RhBa3O6 (C2/m, No. 12)
functional: r2SCAN meta-GGA
me*: 1.30 m_0

Bi2La6Sb3Te (C2/m, No. 12), 121Sb Mössbauer resonance
functional: r2SCAN+rVV10
⟨δ⟩ relative to InSb: 1.13 mm/s

MoSeS (P-6m2, No. 187)
functional: r2SCAN+rVV10 and r2SCAN
wavenumber ν̃ of the most intense IR line: 292 cm-1
highest infrared intensity among the vibrational modes: 47.2 km/mol
total infrared absorption intensity: 72.5 km/mol
highest polar longitudinal optical phonon frequency: 461 cm-1

BeMgSi2P4 (I-4, No. 82)
functional: r2SCAN meta-GGA
remark: without LO-TO splitting
top zone-centre optical mode: 519 cm-1

PaCr2RbO8 (C2/m, No. 12)
functional: r2SCAN meta-GGA
Weiss temperature θW: 13 K

Cl as an interstitial at the interface of TiSi(001) on Si(111), 1.95×10¹⁴ per cm²
functional: HSE06 hybrid DFT
remark: another sort of site lies lower; an idealized interface; the same calculation in r2SCAN failed its lab check
electron barrier height: 0.14 eV
p-type Schottky barrier height: 1.01 eV

ScHf2Ta3C6 (C2/m)
functional: r2SCAN meta-GGA
enthalpy of formation: -0.92 eV/atom

Rh2HfGa (Fm-3m)
functional: r2SCAN meta-GGA
σ_abs/V for a small spherical nanoparticle in water at λ = 400–700 nm: 10 μm²/μm³
σ_abs/V for a small spherical nanoparticle in water at λ = 700–1350 nm: 5.9 μm²/μm³

CuIr2B (Cmcm, No. 63)
functional: r2SCAN meta-GGA
ρλ figure of merit along the worst transport axis: 13.6 ×10⁻¹⁶ Ω m²

BaGeOF4 (Pbcm, No. 57)
functional: r2SCAN meta-GGA
ΔE(VB1–VB2): 0.00 eV

C10H16N2O7 (P1, No. 1)
functional: r2SCAN+rVV10
me*: 13.00 m_0

SnCaO3 (P2_1/c, No. 14)
functional: HSE06 hybrid DFT
theoretical band-gap energy: 4.24 eV
experiment: SnCaO3 (perovskite, Pnma): optical gap = 4.44 eV

Zn4Cu2La (I4/mmm, No. 139)
functional: r2SCAN meta-GGA
real part of the dielectric constant at a wavelength of 633 nm: -4.8
imaginary part of the dielectric function at 633 nm: 23

GdLuP2O8 (I-4m2, No. 119)
functional: r2SCAN meta-GGA
V/N: 11.9 A^3/atom

CsVHP3O10 (C2/c)
functional: r2SCAN+U
elastic modulus c11: 89.0 GPa
elastic modulus c12: 40.2 GPa
elastic modulus c13: 21.4 GPa
elastic modulus c22: 121 GPa
elastic modulus c23: 68.9 GPa
elastic modulus c33: 88.8 GPa

Al3K2RbF12 (R-3m, No. 166)
functional: r2SCAN meta-GGA
modulus of the potassium nuclear quadrupole coupling e²Qq/h: 2.79 MHz
highest nuclear quadrupole resonance frequency of potassium: 1.39 MHz
electric field gradient Vzz at Al: -3.35 ×10²¹ V/m²
asymmetry parameter of the electric field gradient at Al: 0.06
modulus of the aluminum nuclear quadrupole coupling e²Qq/h: 11.9 MHz
highest nuclear quadrupole resonance frequency of aluminum: 3.56 MHz

amorphous LaAlO3, interstitial N
functional: HSE06 hybrid DFT
remark: this method missed its lab check; a learned potential made the glass
trap level σ over sites (vertical transition 0 → +1, energies from Ev): 0.40 eV
trap level σ over sites (vertical transition 0 → -1, energies from Ev): 0.19 eV
trap level σ over sites (vertical transition -1 → 0, energies from Ev): 0.46 eV
trap level σ over sites (vertical transition -2 → -1, energies from Ev): 0.31 eV
trap level σ over sites (vertical transition -2 → -3, energies from Ev): 0.14 eV
trap level σ over sites (vertical transition -3 → -2, energies from Ev): 0.37 eV

InSc3O2 (Pmmn, No. 59), neutral Sc self-interstitial, 24-atom cell
functional: AM05
electronic DOS in a window of about ±0.4 eV centered on the Fermi energy: 0.610 states/eV per atom

Zr2YN3 (I4/mmm, No. 139)
functional: r2SCAN meta-GGA
remark: metallic, and in good metals electrons carry most of the heat
carrier thermal conductivity at room temperature according to the Wiedemann–Franz law: 32 W/(m K)
ratio of bulk modulus to shear modulus: 1.42
longitudinal sound velocity: 8.04 km/s
speed of sound (transverse waves): 4.84 km/s
average sound velocity: 5.36 km/s
Debye characteristic temperature: 682 K
minimum phonon thermal conductivity: 1.8 W/(m K)

IrSiS (P21/c), electrons
functional: HSE06 + spin-orbit coupling
maximum power factor divided by relaxation time at room temperature: 19 ×10¹⁰ W/(m K² s)
maximum power factor divided by relaxation time at 600 K: 38 ×10¹⁰ W/(m K² s)
maximum power factor divided by relaxation time at 900 K: 50 ×10¹⁰ W/(m K² s)

Zr8ON2 (C2/m, No. 12), (1 0 0) slab, outermost layer Zr, subsurface Zr3N
functional: r2SCAN meta-GGA
isotropic surface stress f (tensile positive): 2.1 N/m

Sn4Au3AgCa2 (P-4m2, No. 115)
functional: r2SCAN meta-GGA
D(EF): 0.35 per eV per atom

PuAc3Rb4O8 (R-3m, No. 166)
functional: r2SCAN shifted to the HSE06 gap
static refractive index n(0): 1.86
clamped-ion dielectric permittivity ε(∞): 3.48
refractive index at 589 nm: 1.93
long-wavelength Δn: 0.091
birefringence at 589 nm: 0.123
direct absorption edge (α = 1 μm⁻¹): 2.49 eV

SnPd3Ba2 (R-3m, No. 166)
functional: HSE06 hybrid DFT
theoretical band-gap energy: 0.00 eV

PdLa2O4 (P4/ncc, No. 130)
functional: r2SCAN meta-GGA
La 5d electron count per atom (filled states): 1.2
normalized first moment of the occupied La 5d projected density of states about the VBM: -3.13 eV
La 4f electron count per atom (filled states): 0.2
normalized first moment of the occupied La 4f projected density of states about the VBM: -2.05 eV
Pd 4d electron count per atom (filled states): 8.6
normalized first moment of the occupied Pd 4d projected density of states about the VBM: -2.19 eV

Tl2BeSnSe4 (I-4)
functional: r2SCAN+rVV10
⟨V_Bader⟩(Tl): 30.7 Å3
⟨V_Bader⟩(Be): 2.5 Å3
⟨V_Bader⟩(Sn): 20.8 Å3
⟨V_Bader⟩(Se): 33.5 Å3

Pt8Ni4Y (I4/mmm, No. 139)
functional: r2SCAN + spin-orbit coupling
MCA constant: -2.06 MJ/m³
MCA energy: -0.62 meV per magnetic atom
magnetic polarization J (spin only): 0.34 T

N55Si45 glass (2.714 g/cc)
functional: r2SCAN+rVV10
remark: a learned potential made the glass
harmonic vibrational heat capacity per unit mass at 100 K: 0.165 J/(g K)
harmonic vibrational heat capacity per unit mass at 150 K: 0.324 J/(g K)
harmonic vibrational heat capacity per unit mass at 200 K: 0.474 J/(g K)
harmonic vibrational heat capacity per unit mass at 250 K: 0.603 J/(g K)
harmonic vibrational heat capacity per unit mass at room temperature: 0.711 J/(g K)
harmonic vibrational heat capacity per unit mass at 400 K: 0.868 J/(g K)

BiF5 (I4/m, No. 87), Hf atom occupying a Bi lattice site
functional: r2SCAN+rVV10 with HSE06 band edges
zero-phonon line energy E_ZPL for capture of a hole by the defect with charge -1: 2.75 eV

Ti2NbAuC (P4/mmm)
functional: r2SCAN meta-GGA
interband imaginary permittivity ε″ at 0.5 eV: 24
interband imaginary permittivity ε″ at 0.75 eV: 25
interband imaginary permittivity ε″ at 1 eV: 25
interband imaginary permittivity ε″ at 1.25 eV: 27
interband imaginary permittivity ε″ at 1.5 eV: 22
interband imaginary permittivity ε″ at 2 eV: 26

Pb4YSr (I-4m2, No. 119)
functional: HISS
remark: without LO-TO splitting
top zone-centre optical mode: 129 cm-1

Mg2EuSb2 (P-3m1, No. 164)
functional: r2SCAN+rVV10
magnitude of the Eu spin magnetic moment with spin-orbit coupling: 6.88 Bohr magnetons